First-principles data

1. Lu0.75Y0.25VO3 [Pnma], random alloy: r2SCAN+U mean abs. μ_spin in V spheres 1.52 μB
2. hexagonal Zn₂Au₆Ag [P6̄2m, No. 189]: r2SCAN meta-GGA formation energy -0.10 eV/atom
3. tetragonal Ru₅ZrSi₄ [P4/mmm, No. 123], +3.38% shear strain between [001] and [100]: HSE06 hybrid DFT DOS near EF (about ±0.2 eV) 0.273 states/eV per atom, strain energy Es -0.044 meV atom⁻¹, shearing stress (τ) 0.471 GPa
4. monoclinic Mn₂CuBa₂F₁₄ [C2/c, No. 15]: r2SCAN+U magnetic moment 0.26 μB per atom
5. monoclinic Sn₂In₈Pd [C2/m, No. 12]: r2SCAN meta-GGA Pd 4d partial density of states at the Fermi level per eV per Pd atom 0.20, In 5s partial density of states at the Fermi level per eV per In atom 0.12, In 5p partial density of states at the Fermi level per eV per In atom 0.28, Sn 5s partial density of states at the Fermi level per eV per Sn atom 0.075, Sn 5p partial density of states at the Fermi level per eV per Sn atom 0.31
6. non-crystalline Al₂O₃–TiO₂–SiO₂–La₂O₃ (29.3 mol% Al₂O₃, 44 mol% TiO₂, 22.7 mol% SiO₂, 4 mol% La₂O₃): r2SCAN+rVV10 (remark: a learned potential made the glass) average Z*(Al) 3.01 e, average Z*(La) 4.21 e, average Z*(O) -2.06 e, average Z*(Si) 3.43 e, average Z*(Ti) 4.38 e
7. Tl3Ir on amorphous HfO2: r2SCAN with HSE06 band edges (remark: a learned potential made the glass; doubtful) ΦBp 4.013 eV
8. Cu2CdSiSeS3 [Cm], (010) surface, ending in Cu over S, from the bulk band edges: r2SCAN meta-GGA surface ionization potential 5.60 eV